DFT results

Crystal & Space group & Theory & Real relative permittivity (n² − k²) at 633 nm & ε$_{2}$ at 633 nm \\
\hline
RuRh$_{2}$Pt & R$\bar{3}$m, No. 166 & DFT-r2SCAN & -34 & 33 \\